{"formula": "K1 Mn1 O4", "sg": "Pnma, No. 62", "xc": "r2SCAN", "formation energy relative to the convex hull [meV atom⁻¹]": 25, "E_coh [eV per atom]": 4.13, "mass density [g/cm^3]": 2.79, "measured": "cohesive energy = 2203.8 kJ/mol (enthalpy of atomisation at 298.15 K), density = 2703 kg/m³, or 2.703 g/cm³ (orthorhombic, 298 K)"}
{"formula": "Ga2AlB2N5", "sg": "Imm2", "case": "at 6 GPa", "xc": "HISS", "calculated energy band gap [eV]": 4.93}
{"formula": "Au3 P7 Sn1", "sg": "P2_1/m, No. 11", "xc": "HSE06 + spin-orbit coupling", "relaxation-time-normalized conductivity at room temperature (undoped, third-highest principal value) [×10¹⁸ per Ω m s]": 0.00010, "relaxation-time-normalized conductivity at 600 K (undoped, third-highest principal value) [×10¹⁸ per Ω m s]": 0.026, "relaxation-time-normalized conductivity at 900 K (undoped, third-highest principal value) [×10¹⁸ per Ω m s]": 0.23}
{"formula": "Ag5 Au3 Si2", "sg": "P2_1/m, No. 11", "xc": "r2SCAN", "mean atomic volume [A^3/atom]": 18.0}
{"formula": "Rb2TlSbF6", "sg": "R3", "xc": "r2SCAN + spin-orbit coupling", "VB spin splitting [meV]": 7, "valence-band spin-splitting constant [eV Å]": 0.13, "conduction-band spin splitting [meV]": 54, "spin-splitting coefficient αCB [eV Å]": 0.44}
{"formula": "Ca1 In2 Zn1", "sg": "Cmcm, No. 63", "xc": "r2SCAN", "B0 [GPa]": 49}
{"formula": "Kr", "sg": "P6_3/mmc, No. 194", "xc": "rVV10", "direction-averaged hole mass mh (harmonic mean) [m_0]": 1.762}
{"formula": "In5 Y4 Zn2", "sg": "P2/m, No. 10", "xc": "r2SCAN", "ε′(633 nm)": 0.44, "ε″(633 nm)": 19}